Computed values

| Compound | Symmetry | Functional | Remark | E_form [eV atom⁻¹] |
|---|---|---|---|---|
| ScY6S8 | #225 | r2SCAN | - | -2.33 |
| amorphous Al46Si45Ti9 oxide | - | r2SCAN | a learned potential made the glass | -3.012 |